Calculated properties

At the r2SCAN+rVV10 level, Sc2GeBr2 [R-3m] (at 300 K) shows a median phonon group velocity (heat-carrying modes, minimum-κ direction) of 1.2 km/s and a median lifetime of heat-carrying phonons along the direction of lowest thermal conductivity of 39 ps.
According to r2SCAN+rVV10, tetragonal AsKMg [P4/nmm] (at 600 K) has a median phonon group velocity (heat-carrying modes, minimum-κ direction) of 1.3 km/s and a median lifetime of heat-carrying phonons along the direction of lowest thermal conductivity of 4.0 ps.
At the r2SCAN level, tetragonal Ba₄O₁₀Sn₃ [I4/mmm] (at 300 K) shows a median heat-carrier speed in the most thermally conductive direction of 2.4 km/s and a median heat-carrier lifetime in the most thermally conductive direction of 7.4 ps.
According to r2SCAN+rVV10, orthorhombic BaS₄Tb₂ [Pnma] (at 300 K) has a median phonon group velocity (heat-carrying modes, minimum-κ direction) of 1.6 km/s and a median lifetime of heat-carrying phonons along the direction of lowest thermal conductivity of 25 ps.
According to r2SCAN+rVV10, monoclinic Br₆InY [C2] (at 300 K) has a median heat-carrier speed in the most thermally conductive direction of 1.0 km/s and a median heat-carrier lifetime in the most thermally conductive direction of 9.6 ps.
At the r2SCAN+rVV10 level, orthorhombic Ba₂MgS₅Zr [Cmc2₁] (at 300 K) shows a median phonon group velocity (heat-carrying modes, minimum-κ direction) of 1.8 km/s and a median lifetime of heat-carrying phonons along the direction of lowest thermal conductivity of 18 ps.
At the r2SCAN+rVV10 level, orthorhombic Ga₂S₂Se₂Sr [Cccm] (at 600 K) shows a median phonon group velocity (heat-carrying modes, minimum-κ direction) of 1.6 km/s and a median lifetime of heat-carrying phonons along the direction of lowest thermal conductivity of 8.5 ps.
At the r2SCAN level, hexagonal BeO (beryllia) [P6₃/m] (at 600 K) shows a median heat-carrier speed in the most thermally conductive direction of 4.8 km/s and a median heat-carrier lifetime in the most thermally conductive direction of 4.1 ps.
At the r2SCAN+rVV10 level, HfSnS3 [Pnma] (at 300 K) shows a median heat-carrier speed in the most thermally conductive direction of 1.6 km/s and a median heat-carrier lifetime in the most thermally conductive direction of 7.3 ps.
At the r2SCAN+rVV10 level, monoclinic S₄Sn₃ [C2/m] (at 300 K) shows a median phonon group velocity (heat-carrying modes, minimum-κ direction) of 1.0 km/s and a median lifetime of heat-carrying phonons along the direction of lowest thermal conductivity of 7.2 ps.
At the r2SCAN level, monoclinic O₄TeZn [C2/c] (at 600 K) shows a median phonon group velocity (heat-carrying modes, minimum-κ direction) of 1.8 km/s and a median lifetime of heat-carrying phonons along the direction of lowest thermal conductivity of 3.9 ps.
According to r2SCAN, monoclinic O₁₁Pr₂Te₄ [C2/c] (at 600 K) has a median heat-carrier speed in the most thermally conductive direction of 2.0 km/s and a median heat-carrier lifetime in the most thermally conductive direction of 4.5 ps.
According to r2SCAN+U, monoclinic B₂MnO₄ [C2/c] (at 600 K) has a median phonon group velocity (heat-carrying modes, minimum-κ direction) of 2.5 km/s and a median lifetime of heat-carrying phonons along the direction of lowest thermal conductivity of 2.5 ps.
According to r2SCAN, trigonal O₆PtSrTe [P312] (at 300 K) has a median heat-carrier speed in the most thermally conductive direction of 2.1 km/s and a median heat-carrier lifetime in the most thermally conductive direction of 15 ps.
According to r2SCAN, trigonal CuP₂YZn [P3m1] (at 600 K) has a median heat-carrier speed in the most thermally conductive direction of 2.1 km/s and a median heat-carrier lifetime in the most thermally conductive direction of 5.6 ps.
At the r2SCAN level, As2O5 [P212121] (at 300 K) shows a median heat-carrier speed in the most thermally conductive direction of 2.6 km/s and a median heat-carrier lifetime in the most thermally conductive direction of 6.6 ps.
According to r2SCAN, tetragonal Sc₂SiO₅ (scandium oxyorthosilicate) [I4₁/amd] (at 300 K) has a median phonon group velocity (heat-carrying modes, minimum-κ direction) of 3.2 km/s and a median lifetime of heat-carrying phonons along the direction of lowest thermal conductivity of 7.8 ps.
At the r2SCAN+rVV10 level, rhombohedral GeI₂La₂ [R3̄m] (at 300 K) shows a median phonon group velocity (heat-carrying modes, minimum-κ direction) of 0.76 km/s and a median lifetime of heat-carrying phonons along the direction of lowest thermal conductivity of 60 ps.
At the r2SCAN+rVV10 level, hexagonal MoSe₂Te₆W₃ [P6̄m2] (at 600 K) shows a median heat-carrier speed in the most thermally conductive direction of 1.9 km/s and a median heat-carrier lifetime in the most thermally conductive direction of 23 ps.
According to r2SCAN+rVV10, rhombohedral As₄HgIn₄Se [R3m] (at 300 K) has a median phonon group velocity (heat-carrying modes, minimum-κ direction) of 1.6 km/s and a median lifetime of heat-carrying phonons along the direction of lowest thermal conductivity of 24 ps.
According to r2SCAN+rVV10, trigonal CoTaTe₂ [P3m1] (at 300 K) has a median heat-carrier speed in the most thermally conductive direction of 1.9 km/s and a median heat-carrier lifetime in the most thermally conductive direction of 28 ps.
According to r2SCAN+rVV10, monoclinic BiPSr₂Zn [P2₁/m] (at 300 K) has a median phonon group velocity (heat-carrying modes, minimum-κ direction) of 1.1 km/s and a median lifetime of heat-carrying phonons along the direction of lowest thermal conductivity of 18 ps.
At the r2SCAN+rVV10 level, monoclinic BiSe₃Y [P2₁/m] (at 300 K) shows a median phonon group velocity (heat-carrying modes, minimum-κ direction) of 0.92 km/s and a median lifetime of heat-carrying phonons along the direction of lowest thermal conductivity of 42 ps.
According to r2SCAN, orthorhombic BBa₂FN₂ [Pnma] (at 300 K) has a median vg of heat-carrying phonons of 1.8 km/s.